Calculated properties

## Fe14CoNi [Cmmm, orthorhombic], neutral iron vacancy (site 2 of 6), 32-atom host supercell
r2SCAN results
average outward displacement of the defect's nearest neighbors: -0.100 angstrom
maximum host-atom displacement: 0.104 angstrom

## RbSrVF6 [Imma, orthorhombic]
r2SCAN+U shifted to the HSE06 gap results
zero-frequency electronic refractive index: 1.46
ε∞: 2.12
real part of the complex refractive index at 589 nm: 1.47
double refraction at long wavelengths: 0.044
Δn at 589 nm: 0.047
V-number: 80